Simulation summary

[r²SCAN+U, scaled to measurement] Ca₃HfSi₂O₉ [P2₁/c]: Mn²⁺ luminescence energy from r2SCAN+U = 2.10 eV
[r²SCAN+rVV10] strontium yttrium selenide (SrY₅Se₆) [C2/m]: CIE L* = 73, CIE a* = 14, CIE b* = 64, C*ab = 65
[r²SCAN] Ni₃Sn₄ intermetallic [C2/m]: density = 8.71 g cm⁻³, formation energy ΔEcp relative to the most competing phases = 7 meV per atom, energy of cohesion = 4.03 eV atom⁻¹, density of states at the Fermi level = 0.39 per eV per atom; vs experimental value: density = 8.65 g/cm³ (298 K)
[r²SCAN] Na₂TlIn₆ intermetallic [R3̄m]: formation energy per atom = -0.14 eV atom⁻¹
[r²SCAN] strontium nickel carbide (SrNi₄C₂) [Cmmm]: D(EF) = 0.34 per eV per atom
[LDA] palladium lead sulfide (PdPbS₄) [C2/m]: formation energy per atom = -0.40 eV atom⁻¹
[GGA-PBEsol] RhCo₆Pd intermetallic [Amm2]: net spin moment = 1.39 μB per atom
[r²SCAN] Ti₅PdPt₂ intermetallic [P4̄m2]: ρ × λ (worst axis) = 28.0 ×10⁻¹⁶ Ω m²
[GGA-PBEsol] Cu₃BrI₂ [Imm2]: electron band mass = 0.14 m_0
[r²SCAN+rVV10] SbTeSe [C2/m], (001) surface, ending in Sb over Se: work function = 3.97 eV
[r²SCAN+rVV10] tantalum nickel telluride (TaNiTe₂) [P2₁/c]: per-atom electron population of the occupied Ni(3d) states = 8.9, nickel 3d band centre (filled states only, Fermi level at zero) = -2.32 eV, per-atom electron population of the occupied Ta(5d) states = 4.2, tantalum 5d band centre (filled states only, Fermi level at zero) = -2.92 eV, per-atom electron population of the occupied Te(5s) states = 1.8, tellurium 5s band centre (filled states only, Fermi level at zero) = -11.89 eV
[r²SCAN+U] nickel scandium rhodium oxide (NiScRhO₅) [Pbam]: net spin moment = 0.00 μB per atom
[r²SCAN] strontium copper germanide (Sr₂CuGe₂) [C2/m]: C_abs/V of a small sphere in water (400–700 nm) = 17 μm²/μm³, C_abs/V of a small sphere in water (700–1350 nm) = 6.7 μm²/μm³
[r²SCAN] Ni4Cu3Sn [Pmma]: CIE L* = 80, CIE a* = 1, CIE b* = 6, C*ab = 7
[r²SCAN] TaCrFe₄ intermetallic [P3̄m1]: plasma frequency = 2.60 eV, r.m.s. Fermi speed = 2.07 ×10⁵ m/s, interconnect figure of merit ρλ = 16.8 ×10⁻¹⁶ Ω m², lowest plasma frequency ωp = 2.33 eV, largest intraband plasma frequency = 2.73 eV, ρ0λ along the best axis = 15.3 ×10⁻¹⁶ Ω m²
[r²SCAN+rVV10] C₂₆H₄₀P₂ [P1̄]: density of states effective mass for electrons = 4.1 m_0, conduction-band effective DOS at room temperature = 2.1e+20 cm^-3, energy separation to the next conduction band = 0.03 eV, effective mass of a hole (m*h) = 10 m_0, m*_DOS,h = 9.1 m_0, hole effective density of states (Nv) at room temperature = 6.8e+20 cm^-3